First-principles data

Fe3Ni12Pt (space group P4/mmm) was studied in DFT-r2SCAN, where its dNN(Fe–Ni) equals 2.46 Å, its smallest nickel–nickel separation d_min equals 2.47 Å and its dNN(Ni–Pt) equals 2.51 Å.

C13H12O2 (space group P-1) was studied in r²SCAN+rVV10, where its dNN(H–O) equals 0.98 Å, its dNN(C–H) equals 1.08 Å, its dNN(C–O) equals 1.24 Å and its smallest carbon–carbon separation d_min equals 1.35 Å.